Calculated properties

Within r2SCAN meta-GGA, Bi$_{3}$TiNbO$_{9}$ [I4mm, #107] is found to have an energy above the convex hull of 56 meV atom⁻¹, an E$_{coh}$ per atom of 5.24 eV atom⁻¹, a density of 8.24 g cm⁻³ and a spin-orbit-corrected formation energy per atom of -2.024 eV atom⁻¹.